compound  space group  case  method  remark  result  observed
amorphous Ti65Hf35 oxide  -  -  r²SCAN+rVV10  a learned potential made the glass; this method failed its lab check; its conductivities tend to be low  Allen-Feldman thermal conductivity (100 K) 0.439 W/(m K); Allen-Feldman thermal conductivity (150 K) 0.641 W/(m K); Allen-Feldman thermal conductivity (200 K) 0.795 W/(m K); Allen-Feldman thermal conductivity (250 K) 0.908 W/(m K); Allen-Feldman thermal conductivity (400 K) 1.10 W/(m K); Allen-Feldman thermal conductivity (500 K) 1.16 W/(m K)  -
Pmc21 AlInN2(100) [wurtzite (11-20)] on Fm-3m PbF2(110)  -  -  r²SCAN+rVV10  -  work of separation 1.65 J/m²; shortest distance across 1.76 Å; interface dipole 1.45 eV  -
Fm-3m Ag(110) deposited on R-3m CuInO2(01-12)  -  -  r²SCAN+rVV10  -  shortest distance across 2.27 Å; interface dipole -0.169 eV  -
Li2ScIO6  R3  C on O's site, site 9b at 0.01 0.38 0.45  r²SCAN with HSE06 band edges  further charges may be stable  emission width at 300 K (hole capture at charge +1) 0.82 eV  -
monoclinic Cs2FeI4  P2_1/m  -  r²SCAN+U+rVV10  -  formation energy -1.24 eV per atom  -
monoclinic Sr6Te5  C2/m  -  r²SCAN+rVV10  -  electron density of states mass 1.2 m_e; effective density of conduction states at 300 K 3.3e+19 per cm³; distance to the next conduction band 0.36 eV; hole mass 3.2 m_e; hole density of states mass 6.6 m_e; effective density of valence states at 300 K 4.2e+20 per cm³  -
tetragonal LaMgRu2Ge2  P4mm  -  r2SCAN  -  unscreened plasma energy of free electrons 2.87 eV; least unscreened plasma energy over polarisations 2.50 eV; lowest plasmon 0.63 eV; width of clear window above plasmon 0.12 eV; sunlight absorbed by an opaque piece 52 %; daylight through a 10 nm film 22 %  -
Ag2ZnBr2Cl2  Pmn21  -  r²SCAN+rVV10  -  nearest neighbours (Zn–Cl) 2.25 Å; nearest neighbours (Zn–Br) 2.41 Å; nearest neighbours (Ag–Cl) 2.54 Å  -
tetragonal Ba3Y2O6  I4/mmm  Y on the Ba site, Wyckoff position 2a (0, 0, 0)  HSE06  further charges may be stable  transition level above valence band (+1/0) 3.95 eV; transition level below conduction band (+1/0) 0.04 eV  -
orthorhombic InAlN2  Pna2_1  -  r2SCAN  -  energy above hull 14 meV/atom; cohesive energy 4.74 eV/atom; density 5.54 g/cm³  -
monoclinic Ca5SnSe6  C2/m  -  r²SCAN+rVV10  -  hole mass (at 6° from [101]) 1.1 m_e; hole mass (along b) 2.7 m_e; hole mass (at 7° from [10−1]) 6.6 m_e  -
tetragonal TiIn2Ge  P4/nmm  -  r2SCAN  -  magnetic moment 0.00 μB per atom  -
MgZnSeS  P3m1  -  r2SCAN  -  isochoric specific heat at 298 K 0.454 J/(g K)  -
orthorhombic Cu3NbSe2S2  Cmm2  -  r2SCAN  -  largest Pockels coefficient 0.98 pm/V; largest n3r 16.3 pm/V; largest n3r over the permittivity along the field 2.39 pm/V  -
cubic Cs2NaGaCl6  Fm-3m  -  G0W0+BSE  -  binding energy of the lowest direct exciton 1.155 eV; refractive index at 589 nm with excitons 1.728  -
tetragonal MgScHfFe  P4mm  (110) face, 8.6 Å thin film  r²SCAN+rVV10  -  surface energy 1.59 J/m²  -
monoclinic CaTi2S4  C2/m  -  r2SCAN  -  magnetisation 0.16 T; spin polarisation at Fermi level 99 %  -
Ce3Hf2ZrP6  C2/m  -  r2SCAN  -  volume 21.3 Å³ per atom  -
CdCoPu2O8  Cmmm  -  r²SCAN+U  -  mean Bader charge (Cd) 1.41 e; mean Bader charge (Co) 1.50 e; mean Bader charge (Pu) 2.70 e; mean Bader charge (O) -1.04 e  -
cubic Cs2KMoF6  Fm-3m  -  r²SCAN+U  -  vibrational free energy (50 K) 34 meV/atom; vibrational free energy (100 K) 29 meV/atom; vibrational free energy (200 K) 6 meV/atom; vibrational free energy (298 K) -26 meV/atom; vibrational free energy (600 K) -168 meV/atom; vibrational free energy (1000 K) -414 meV/atom  -
GeS  P4/nmm  -  r²SCAN+rVV10  -  energy above hull 110 meV/atom; cohesive energy 3.76 eV/atom; density 4.21 g/cm³  GeS (Pnma): cohesive energy 715 kJ/mol (heats of formation); GeS (amorphous): density 3.31 g/cm³ (freshly precipitated powder)
tetragonal Be15InGe16P32  P-4  -  HSE06  -  volume 17.7 Å³ per atom  -
P3_221 SiO2(10-11) deposited on Cmcm InI(010), fit 2  -  -  r²SCAN+rVV10  -  shortest distance across 2.14 Å  -
rhombohedral Rb7Na3Er4GeF24  R3  gap: G0W0  the Bethe-Salpeter equation (on r²SCAN's bands)  -  binding energy of the lowest singlet exciton by the Bethe-Salpeter equation 1.923 eV; total oscillator strength of the first bright exciton 1.72 per nm³; best-polarised oscillator strength of the first bright exciton 2.6 per nm³; height of the lowest singlet exciton above the lowest triplet 1708.6 meV  -